First-principles data

1. amorphous Zr50Bi28Ti22 oxide: r2SCAN+rVV10 (remark: a learned potential made the glass) S_vib(300 K) 2.53 k_B per atom, ZPVE 64.7 meV atom⁻¹
2. VCo₆Si (space group P4/mmm, No. 123): r²SCAN E_hull 148 meV atom⁻¹, E_coh per atom 4.80 eV per atom, density of states at the Fermi level 0.96 per eV per atom, unenhanced Sommerfeld coefficient γ 18.00 mJ/(mol K²), mass per unit volume 8.27 g/cm3
3. BaMo₂(PO₄)₃ (space group R3̄c, No. 167): r2SCAN+U E_hull 22 meV atom⁻¹, density of states at the Fermi level 0.16 per eV per atom, unenhanced Sommerfeld coefficient γ 6.7 mJ/(mol K²), mass per unit volume 3.96 g/cm3
4. Pd₃Tl₂SeS (space group R3m, No. 160): PBEsol+DMFT Sommerfeld parameter γ 8.302 mJ/(mol K²)
5. NaAl(AsO4)F (space group C2/c): r²SCAN C_V,m at 50 K 15.2 J/(mol K), C_V,m at 100 K 52.8 J/(mol K), C_V,m at 200 K 111.2 J/(mol K), C_V,m at 298 K 143.2 J/(mol K), C_V,m at 600 K 180.0 J/(mol K), C_V,m at 1000 K 192.0 J/(mol K)
6. Mo (space group Fm-3m): PBEsol+DMFT Sommerfeld parameter γ 3.420 mJ/(mol K²); vs experimental value: Mo (bcc, Im-3m): Sommerfeld coefficient = 1.91 mJ/(mol K²)
7. Ni₅Pt₂Sb (space group Fmmm, No. 69): r²SCAN E_hull 79 meV atom⁻¹, E_coh per atom 4.73 eV per atom, density of states at the Fermi level 1.16 per eV per atom, unenhanced Sommerfeld coefficient γ 21.84 mJ/(mol K²), mass per unit volume 12.95 g/cm3, formation enthalpy with spin-orbit coupling -0.081 eV per atom
8. LuFe₂CoC (space group P4/mmm, No. 123), at the lattice parameters of ScFe₂CoC: PBEsol+DMFT (remark: doubtful: a control may not isolate what it is meant to, or may not be quite as described) Sommerfeld parameter γ 25.935 mJ/(mol K²)